First-principles data

Formula; Space group; Method; Remark; Net magnetic moment [μB per formula unit]
Tb2Ti2O5S2; I4/mmm; hybrid DFT (HSE06); 4f moments left out; 0.00
tetragonal NaOs2P2; I4/mmm; DFT (r2SCAN); -; 0.00
rhombohedral Lu2C; R-3m; DFT (r2SCAN); -; 0.2
hexagonal Ho5Al4; P6_3/mcm; DFT (r2SCAN); 4f moments left out; 0.00
hexagonal potassium hexafluorogermanate; P6_3mc; HSEsol; -; 0.00
monoclinic Zn(ClO2)2; C2; DFT (r2SCAN); -; 0.00
orthorhombic Cu3NbTe2S2; Cmm2; r2SCAN+rVV10; -; 0.00
hexagonal YThGa4; P6/mmm; DFT (r2SCAN); -; 0.00